Calculated properties

MnRh₆Al₅ [Cmmm]; r²SCAN + spin-orbit coupling; MAE per unit volume 0.051 MJ/m³; magnetocrystalline anisotropy (MCA) 0.051 meV per magnetic atom; magnetic anisotropy field HK 0.38 T; magnetic hardness parameter κ 0.74; theoretical maximum energy product 23 kJ/m³; net spin magnetization 0.34 T
Ba₂IrO₄ [P4/mmm]; r²SCAN + spin-orbit coupling; MAE per unit volume 19.5 MJ/m³; magnetocrystalline anisotropy (MCA) 16 meV per magnetic atom
MnVP₂O₇ [C2]; r²SCAN + spin-orbit coupling; MAE per unit volume 0.075 MJ/m³; magnetocrystalline anisotropy (MCA) 0.029 meV per magnetic atom; net spin magnetization 0.19 T
V3Mn4Al [Pmmm]; r²SCAN + spin-orbit coupling; MAE per unit volume 0.11 MJ/m³; magnetocrystalline anisotropy (MCA) 0.011 meV per magnetic atom; magnetic anisotropy field HK 0.63 T; magnetic hardness parameter κ 0.85; theoretical maximum energy product 39 kJ/m³; net spin magnetization 0.44 T